{"compound": "Ag(111) (Fm3̄m) on a Bi₁₂GeO₂₀(100) (I23) substrate, lattice match 3", "method": "r2SCAN+rVV10", "shortest interatomic distance across the interface [Å]": 2.36, "interfacial dipole energy [eV]": 0.574}
{"compound": "As2SO6", "space_group": "P21212", "system": "electrons", "method": "HSE06 + spin-orbit coupling", "Seebeck coefficient at 900 K and a carrier concentration of 1e+18 cm⁻³ [uV/K]": -812, "Seebeck coefficient at 900 K and a carrier concentration of 1e+19 cm⁻³ [uV/K]": -614, "Seebeck coefficient at 900 K and a carrier concentration of 1e+20 cm⁻³ [uV/K]": -416, "Seebeck coefficient at 900 K and a carrier concentration of 1e+21 cm⁻³ [uV/K]": -225}
{"compound": "La₆SiZn₅", "space_group": "Cmmm", "method": "r2SCAN meta-GGA", "unscreened Drude plasma energy [eV]": 2.64, "minimum Drude plasma frequency over polarization directions [eV]": 2.32, "lowest plasmon energy [eV]": 12.05, "−ε1/ε2 at 633 nm": 0.29, "solar energy absorption of an opaque layer [%]": 39, "fraction of daylight transmitted by a 10-nm-thick film [%]": 23}
{"compound": "Al₂BiGaO₆", "space_group": "C2/c", "system": "(100)-oriented surface, top layer AlO₂, then O, from the bulk band edges", "method": "r2SCAN meta-GGA", "surface electron affinity (EA) [eV]": 3.69}
{"compound": "MnNi₂Pt₃", "space_group": "Cmmm", "system": "(130)-oriented surface", "method": "r2SCAN meta-GGA", "surface energy σ [J m⁻²]": 2.27}
{"compound": "FeMn₃W₂", "space_group": "R3̄m", "method": "r2SCAN meta-GGA", "largest magnetic moment from the spin density integrated over an atomic sphere [μ_B]": 2.32}
{"compound": "Am₂CuRbS₄", "space_group": "Cmcm", "method": "r2SCAN meta-GGA", "3d-projected local density of states at the Fermi level per eV per copper atom": 0.28, "6d-projected local density of states at the Fermi level per eV per americium atom": 0.080, "5f-projected local density of states at the Fermi level per eV per americium atom": 1.60, "3p-projected local density of states at the Fermi level per eV per sulfur atom": 0.27}
{"compound": "PbPuCl6", "space_group": "R-3", "method": "r2SCAN+rVV10", "conduction-band density-of-states effective mass [mₑ]": 15, "NC (300 K) [per cm³]": 1.5e+21, "energy separation to the next conduction band of the same spin [eV]": 0.31, "E_CBM(opposite spin) − E_CBM [eV]": 1.06, "hole effective mass [mₑ]": 1.6, "effective hole mass for density of states calculations [mₑ]": 0.94}
{"compound": "Nb₂O₆U", "space_group": "C2/m", "method": "r2SCAN+U", "principal component of the electric field gradient at the niobium site [×10²¹ V/m²]": -1.99, "asymmetry parameter of the electric field gradient at Nb": 0.33, "modulus of the niobium nuclear quadrupole coupling e²Qq/h [MHz]": 15.4, "max. NQR freq. (Nb) [MHz]": 2.54}
{"compound": "CdS(110) (F4̄3m)/AlWO₄(201̄) (C2/m) heterostructure", "method": "r2SCAN+rVV10 with HSE06 band edges", "VBM of CdS relative to AlWO₄ [eV]": 1.26, "CBM of CdS relative to AlWO₄ [eV]": 1.04}
{"compound": "Al₂In₃P₃Sb₂", "space_group": "R3m", "system": "shear strain of +1.5% between the [112̄0] and [0001] directions", "method": "r2SCAN meta-GGA", "avg. NN distance rNN [Å]": 2.537, "shortest Sb nearest-neighbour distance [Å]": 2.625, "distance from Sb to its farthest first-shell neighbor [Å]": 2.815}
{"compound": "F₄FrNbNiO₂", "space_group": "C2", "method": "r2SCAN+U", "Ni-site μ_spin magnitude (incl. SOC) [μ_B]": 1.74}
{"compound": "Al₂N₇Sc₃Y₂", "space_group": "R3m", "method": "DFT (PBEsol)", "volume [A^3/atom]": 11.2}
{"compound": "CdMgS₅Zn₃", "space_group": "R3m", "system": "+1% equibiaxial strain in (0001)", "method": "DFT (PBEsol)", "ΔE vs. the undeformed cell [meV per atom]": 1.617, "mean in-plane stress σ∥ (positive = tensile) [GPa]": 1.228}
{"compound": "trisodium hexafluoroaluminate", "space_group": "P2₁/c", "experiment": "formation enthalpy -792.76 kcal/mol (cryolite, powder, 298.15 K, HCl solution calorimetry)", "method": "vdW-DF3-opt2", "formation enthalpy [eV per atom]": -3.28}
{"compound": "ruthenium metal", "space_group": "P6₃/mmc", "system": "(101̄1)-oriented surface, top layer half a plane of Ru, then Ru and Ru", "method": "r2SCAN meta-GGA", "azimuthally averaged tensile surface stress [N/m]": 2.9}
{"compound": "AcClTl", "space_group": "R3̄m", "method": "r2SCAN+rVV10", "mh* (ab plane) [mₑ]": 1.6, "c-axis hole effective mass [mₑ]": 4.7}
{"compound": "AgAsGa₂Se₂", "space_group": "I4̄m2", "system": "hole transport", "method": "HSE06 + spin-orbit coupling", "Seebeck coefficient at 300 K and a carrier concentration of 1e+18 cm⁻³ [uV/K]": 423, "Seebeck coefficient at 300 K and a carrier concentration of 1e+19 cm⁻³ [uV/K]": 254, "Seebeck coefficient at 300 K and a carrier concentration of 1e+20 cm⁻³ [uV/K]": 137, "Seebeck coefficient at 300 K and a carrier concentration of 1e+21 cm⁻³ [uV/K]": 49}
{"compound": "YTh2H6", "space_group": "Cmmm", "method": "r2SCAN meta-GGA", "density [g/cm³]": 7.91, "ΔE vs. competing phases [meV per atom]": 0, "energy of cohesion [eV per atom]": 3.99, "density of states at the Fermi level [per eV per atom]": 0.18}
{"compound": "H₄K₂Pd", "space_group": "I4/mmm", "method": "r2SCAN meta-GGA", "ε∞": 2.74, "ionic permittivity": 2.77, "optical index n": 1.66, "linear birefringence": 0.055, "reflectivity below the band gap": 0.061, "electronic polarizability αe [Å³ per formula unit]": 11.4}
{"compound": "Li3As", "space_group": "P63/mmc", "method": "r2SCAN meta-GGA", "wavenumber of the most intense Raman band [cm⁻¹]": 307, "area percentage of the strongest Raman peak": 56, "scattering efficiency of the strongest Raman line [×10⁻⁹ per cm per sr]": 640, "sum of the scattering efficiencies of all Raman lines [×10⁻⁹ per cm per sr]": 1200, "isotropic average of the electronic dielectric tensor": 6.54}
{"compound": "germanium oxide", "space_group": "Ama2", "experiment": "GeO2 (amorphous): refractive index 1.61 (at 587.1 nm)", "method": "HSE06+BSE", "binding energy of the first direct exciton [eV]": 1.091, "589 nm refractive index with excitonic contributions included": 1.705}
{"compound": "Br₃IPt₂", "space_group": "P1", "system": "-1% equibiaxial strain in (001)", "method": "DFT-LDA", "calculated direct band gap [eV]": 1.220}
{"compound": "CeGa₂Pd₂", "space_group": "P4/nmm", "system": "(100)-oriented surface, top layer CeGa2Pd2, then CeGa2Pd2", "method": "r2SCAN meta-GGA", "surface energy σ [J m⁻²]": 1.14}
{"compound": "AlCu₂Ni", "space_group": "P4/mmm", "method": "r2SCAN meta-GGA", "average partial charge on copper by Bader partitioning [e]": -0.48, "average partial charge on nickel by Bader partitioning [e]": -0.83, "average partial charge on aluminum by Bader partitioning [e]": 1.78}
{"compound": "Nb₂PS₁₀Tl", "space_group": "Pc", "method": "r2SCAN+rVV10 and r2SCAN", "max. thickness-shear k² [%]": 1.8, "max. e31,f (clamped film) [C m⁻²]": 0.23, "maximum piezoelectric energy-harvesting figure of merit (FOM) [GPa]": 0.53}
{"compound": "Mo₄RhV₅", "space_group": "P4/mmm", "method": "HSE12s", "calculated energy band gap [eV]": 0.00}
{"compound": "La4IrTeS2", "space_group": "P2/m", "method": "r2SCAN+rVV10", "volume [A^3/atom]": 28.1}
{"compound": "Mg₅Ti₃", "space_group": "Pmmm", "method": "DFT (PBEsol)", "volume [A^3/atom]": 19.5}
{"compound": "BaIn₂SnZn", "space_group": "I4mm", "method": "r2SCAN meta-GGA", "mean imaginary dielectric constant ε₂ due to interband transitions at wavelengths of 800 to 2500 nm": 30}
{"compound": "BaGeMg₃N₄", "space_group": "Cm", "system": "calculated at 600 K", "method": "r2SCAN meta-GGA", "lattice contribution to the thermal conductivity [W/mK]": 3.4, "lattice thermal conductivity κ_pure of isotopically pure material [W/mK]": 3.4, "lattice contribution to the thermal conductivity with 100 nm grains [W/mK]": 2.7, "thermal diffusivity of the lattice [mm²/s]": 1.2, "isochoric heat capacity per unit volume [MJ/(m³ K)]": 2.81, "anharmonic phonon linewidth as a percentage of phonon frequency (weighted by heat capacity)": 3.2}
{"compound": "NbO₄Si", "space_group": "I4̄m2", "method": "SevenNet-l3i5 (machine-learned potential)", "formation enthalpy [eV per atom]": -2.32}